We ran r2SCAN+rVV10 with HSE06 band edges on HfS2(0001) (P-3m1) deposited on Ba3P4(010) (Fdd2) and found that its VBO (HfS2 relative to Ba3P4) is -1.28 eV and its CBO (HfS2 relative to Ba3P4) is -0.50 eV.